Ga2Te5 (digallium pentatelluride) (I4/m) (temperature: 600, bands: hse06, carriers: electrons, doping: 19) was studied in AMSET without the carriers' screening of phonons (r2SCAN's bands fitted to HSE06's, with spin-orbit coupling), where its mobility of electrons at 600 K by AMSET equals 85 cm²/(V s), its mobility of electrons at 600 K by AMSET along the second-best axis equals 70 cm²/(V s), its share of polar phonons in the pure crystal's scattering of electrons at 600 K equals 96 %, its rate at which polar phonons scatter electrons in the pure crystal at 600 K equals 71.8 per ps, its mobility with 10¹⁹ electrons per cm³ at 600 K by AMSET equals 74 cm²/(V s) and its conductivity with 10¹⁹ electrons per cm³ at 600 K by AMSET equals 119 S/cm.